Calculated properties

At the the study of adsorption in HSE06+D4 (starting from r2SCAN's structures) level, the (001) face of TmMoO4Br [No. 12] shows an adsorption energy E_ads of CO calculated using HSE06 with the D4 dispersion correction of -0.54 eV, an adsorption energy E_ads of H2O calculated using HSE06 with the D4 dispersion correction of -1.01 eV and an adsorption energy of CO relative to that of H2O at the HSE06-D4 level of 0.47 eV.
At the the study of adsorption in HSE06+D4 (starting from r2SCAN's structures) level, the (0001) face of calcium zinc phosphide (CaZn2P2) [No. 164] shows an adsorption energy E_ads of CO calculated using HSE06 with the D4 dispersion correction of -0.30 eV.